Calculated properties

When AlBiS3 in P21/m is calculated with mTASK, the calculated lowest direct band-gap energy E_dir is 2.564 eV.

When AlGaSb2 in I-42d is calculated with HSE06 hybrid DFT, the calculated band-gap energy is 1.42 eV.

When negative charge carriers (e⁻) in SnZnAg2Te4 in I-4 is calculated with r2SCAN + SOC (remark: The undoped crystal's own electrons and holes change the coefficient by 10 μV/K or more up to 10¹⁸ per cm³ at 600 K and up to 10¹⁹ at 900 K, and the second set's often at heavier doping and lower temperature too. Those values hang on the gap, and on giving electrons and holes the same relaxation time. r2SCAN usually makes a gap too narrow. HSE06 gives these bands a gap of 0.69 eV), the (S²σ/τ)_max at room temperature is 4.2 ×10¹⁰ W/(m K² s), the (S²σ/τ)_max at T = 600 K is 12 ×10¹⁰ W/(m K² s) and the (S²σ/τ)_max at T = 900 K is 20 ×10¹⁰ W/(m K² s).

When AuPd4 in Immm is calculated with PET-OMat-S (machine-learned potential), the lowest zone-center optical phonon frequency (negative if imaginary) is 61.29 cm-1.

We ran HSE06 + SOC on AlNi2Zr2Sb in I-42d and found that its conductivity-to-relaxation-time ratio (undoped, a direction, 600 K) is 0.016 ×10¹⁸ per Ω m s, its conductivity-to-relaxation-time ratio (undoped, a direction, 900 K) is 0.32 ×10¹⁸ per Ω m s, its ratio of c-axis electrical conductivity to relaxation time at 600 K without doping is 0.011 ×10¹⁸ per Ω m s and its ratio of c-axis electrical conductivity to relaxation time at 900 K without doping is 0.24 ×10¹⁸ per Ω m s.

We ran MACE-MPA-0 (machine-learned potential) on Sn2Pd2AgNi in P3m1 and found that its Voigt–Reuss–Hill shear modulus is 24.66 GPa, its VRH Young's modulus is 68.50 GPa, its elastic stiffness constant C11 is 161.9 GPa, its elastic stiffness constant C12 is 98.18 GPa, its elastic stiffness constant C13 is 72.27 GPa and its elastic stiffness constant C33 is 129.4 GPa.

We ran r2SCAN meta-GGA on BaAl2Ge2 in I4/mmm and found that its Vzz(Ba) is -1.72 ×10²¹ V/m², its EFG asymmetry (Ba) is 0.00, its Ba quadrupolar coupling constant CQ (absolute value) is 9.82 MHz, its highest nuclear quadrupole resonance frequency of barium is 4.91 MHz, its Vzz(Al) is 0.03 ×10²¹ V/m² and its Vzz(Ge) is -0.02 ×10²¹ V/m².

When amorphous Ge30Si11Te51S8 is calculated with r2SCAN+rVV10 (remark: a learned potential made the glass), the dens. is 4.822 g/cm3, the elastic modulus is 23.379 GPa, the average coordination number is 2.837, the average bond distance is 2.591 Å and the formation energy per atom (E_form) is -0.026 eV atom⁻¹.